full-Heusler TiRu2Si
functional: PET-OMat-S (machine-learned potential)
volume of the unit cell: 215.6 Å³
number of formula units Z: 4

Cr3Al (Pm-3n)
functional: r2SCAN
volume of the unit cell (8 atoms): 116.2 Å³

Na2CO3 (C2/m)
functional: PET-OMAD-S+D3(BJ) (machine-learned potential)
volume of the unit cell (Z = 4): 264.9 Å³

intermetallic Nb4W5 (I4/mmm)
functional: r2SCAN+D3(BJ)-ATM
volume of the unit cell: 298.4 Å³
number of atoms in the cell: 18

indium gallium nitride (In2GaN3) (Imm2)
functional: PET-OMAD-S (machine-learned potential)
volume of the unit cell (12 atoms): 168.5 Å³

SbB3N4 (P-6m2)
functional: rev-vdW-DF2
volume of the unit cell (8 atoms): 90.55 Å³

CdMgBr2I2 (Pmm2)
functional: PBE+D3(BJ)
volume of the unit cell: 215.1 Å³
number of formula units Z: 1
volume per atom: 35.85 Å³

In2TeS (Ima2)
functional: r2SCAN
volume of the unit cell: 477.6 Å³
number of formula units Z: 4

Na2Sn2Se3 (I213)
functional: r2SCANh
volume of the unit cell (Z = 4): 771.7 Å³

intermetallic BaNi2Cd (R-3m)
functional: PBEsol
volume of the unit cell (hexagonal axes): 265.4 Å³
number of formula units Z: 3

niobium ruthenium boride (NbRu3B) (Pm-3m)
functional: PBE
volume of the unit cell: 67.40 Å³
number of formula units Z: 1

magnesium nickel vanadium oxide (MgNi2V2O8) (Cmce)
functional: r2SCAN
volume of the unit cell (Z = 4): 554.3 Å³